First-principles data

tetragonal hafnium oxide (001) (distorted by relaxation)/cubic tantalum nitride (100) junction; r²SCAN+rVV10 (remark: carriers leaked into the film; an idealized interface; this method failed its lab check); inverse interface capacitance with frozen ions: -0.3 m²/F; added equivalent oxide thickness with frozen ions: -0.1 Å
Ca2Ga2Se2S3 (space group P-3m1); an optimally tuned hybrid (PBE-based); tuned share of exact exchange at short range: 35.6 %; spread of the Wannier function that it's tuned on: 2.02 Å²
K2Li2ZrO4 (space group C2/m); r²SCAN shifted to the HSE06 gap; refractive index at long wavelengths: 1.79; electronic permittivity: 3.19; refractive index at 589 nm: 1.81; birefringence at long wavelengths: 0.070; birefringence at 589 nm: 0.076; Abbe number: 41
Sr2ScIrO6 (space group C2/m); r²SCAN; net magnetic moment: 0.20 μB per atom
CsNa3PbO4 (space group P-1); r²SCAN; formation energy: -1.43 eV per atom
I-42d ZnGeAs2(110) on P-4m2 AlInP2(112) [zincblende (110)], fit 2; r²SCAN+rVV10 with dielectric-dependent hybrid r²SCAN band edges (remark: not checked against measurements); valence offset (film less substrate): 0.85 eV; conduction offset (film less substrate): -0.54 eV
Mg2IrO4 (space group C222_1), spin polarisation off; r²SCAN; calculated least direct gap: 0.54 eV
Ce3CoAlS7 (space group P63); HSE; calculated least direct gap: 1.97 eV
CsCdBi (space group P4/nmm); HSE; calculated band gap with spin-orbit coupling: 0.00 eV
beta-LiAsSe2, missing lithium atom (v_Li); r²SCAN with HSE06 band edges (remark: further charges may be stable); unpaired electrons (charge +1): 0.00; unpaired electrons (charge 0): 1; unpaired electrons (charge -1): 0.00
Cu2InBS4 (space group I-4), neutral missing indium atom (v_In), In-rich; r²SCAN; unrelaxed formation energy: 3.39 eV
Ba3GaO5 (space group I4/mcm); r²SCAN; field gradient Vzz (Ga): -3.44 ×10²¹ V/m²; field gradient's asymmetry (Ga): 0.00; quadrupole coupling size (Ga): 14.2 MHz; highest NQR line (Ga): 7.11 MHz
Lu2MoO6 (space group I-42m); r²SCAN shifted to the HSE06 gap; refractive index at 589 nm (across c): 2.08; refractive index at 589 nm (along c): 2.12
Mg8Sn2Bi (space group C2/m); r²SCAN; elastic constant (C11): 55.8 GPa; elastic constant (C12): 17.2 GPa; elastic constant (C13): 31.0 GPa; elastic constant (C22): 80.6 GPa; elastic constant (C23): 24.6 GPa; elastic constant (C33): 58.2 GPa
HfCo4Si2 (space group P4_2/mnm); r²SCAN; magnetisation: 0.73 T; spin polarisation at Fermi level: -22 %
W3Re (space group Fm-3m); r²SCAN; formation energy: 0.03 eV per atom
Ca2GeSe3 (space group Immm); r²SCAN + SOC; undoped Seebeck coefficient with scattering by density of states (900 K): -748 μV/K
carbon (C) (space group Fd-3m), (110) biaxial strain, ε = -1.2%; r²SCAN (remark: without LO-TO splitting); highest zone-center phonon frequency: 1368 cm⁻¹ [observed: unstrained C (diamond, Fd-3m): highest zone-centre phonon = 1332 cm⁻¹ (single crystal, Raman)]
MgZnS2 (space group Pna21), (100) surface, ending in MgZnS2 over MgZnS2, from the bulk band edges; HSE; surface electron affinity: 2.96 eV
cobalt disilicide on silicon(110), with Er segregated at the interface; r²SCAN with HSE06 band edges (remark: this method failed its lab check; 4f levels left out); electron barrier: 0.42 eV; hole barrier: 0.70 eV
MgNi4P3 (space group P4/mmm); r²SCAN; absorption of a small sphere in water (400 to 700 nm): 18 μm²/μm³; absorption of a small sphere in water (700 to 1350 nm): 8.1 μm²/μm³
Fe5Ir7 (space group Cmmm), (201) slab; r²SCAN; surface energy: 2.24 J/m²
K2RaTa2O7 (space group I4/mmm); r²SCAN; electrons per atom (filled shells, K 3p): 6.0; band centre from the valence band top (filled shells, K 3p): -11.96 eV; electrons per atom (filled shells, Ta 5d): 2.4; band centre from the valence band top (filled shells, Ta 5d): -3.54 eV; electrons per atom (filled shells, O 2p): 5.0; band centre from the valence band top (filled shells, O 2p): -2.18 eV
Mg2TiO4 (space group P4122), Sm on Mg's site, site 4c at 0.25 0.25 0.38, in the growth that favours it most; r²SCAN with HSE06 band edges (remark: further charges may be stable); formation energy with Fermi level at valence band top (charge +1): -2.88 eV; formation energy with Fermi level at valence band top (charge 0): 1.32 eV